First-principles data

Crystal & Space group & Functional & Result \\
\hline
RbLaTe4 & P4/nbm & r2SCAN+rVV10 & nearest neighbours (Te–Te) 2.79 Å; nearest neighbours (La–Te) 3.33 Å; nearest neighbours (Rb–Te) 3.75 Å \\
NaReNiP₂ & I4̄m2 & r2SCAN & nearest neighbours (Ni–P) 2.30 Å; nearest neighbours (Re–P) 2.30 Å; nearest neighbours (Na–P) 3.20 Å \\
Ta₃Mn₈Si & P3m1 & r2SCAN & nearest neighbours (Mn–Mn) 2.36 Å; nearest neighbours (Mn–Si) 2.78 Å; nearest neighbours (Ta–Mn) 2.78 Å \\
Zr₃Ag & Pm3̄n & r2SCAN & nearest neighbours (Zr–Zr) 2.77 Å; nearest neighbours (Zr–Ag) 3.10 Å \\
Mg₂PSe & Cmmm & r2SCAN & nearest neighbours (P–P) 2.19 Å; nearest neighbours (Mg–P) 2.46 Å; nearest neighbours (Mg–Se) 2.61 Å \\
La4RuPd & C2/c & r2SCAN & nearest neighbours (La–Ru) 2.79 Å; nearest neighbours (La–Pd) 2.90 Å \\
Rb₂U₃OsO₁₂ & C2/m & r2SCAN & nearest neighbours (Os–O) 1.93 Å; nearest neighbours (U–O) 2.06 Å; nearest neighbours (Rb–O) 3.13 Å \\
C14H8MnN8 & C2/c & r2SCAN+rVV10 & nearest neighbours (C–H) 1.08 Å; nearest neighbours (C–N) 1.17 Å; nearest neighbours (Mn–N) 2.16 Å \\
Ra₂EuNbO₆ & Fm3̄m & r2SCAN & nearest neighbours (Nb–O) 2.00 Å; nearest neighbours (Eu–O) 2.30 Å; nearest neighbours (Ra–O) 3.05 Å \\
TaV₃C₂ & Imma & r2SCAN & nearest neighbours (V–C) 1.98 Å; nearest neighbours (Ta–C) 2.12 Å \\
Sc₂PtAl & Pmm2 & r2SCAN & nearest neighbours (Sc–Pt) 2.76 Å; nearest neighbours (Sc–Al) 2.83 Å \\
ScMn₄Al₈ & I4/mmm & r2SCAN & nearest neighbours (Mn–Mn) 2.52 Å; nearest neighbours (Mn–Al) 2.55 Å; nearest neighbours (Sc–Al) 2.97 Å \\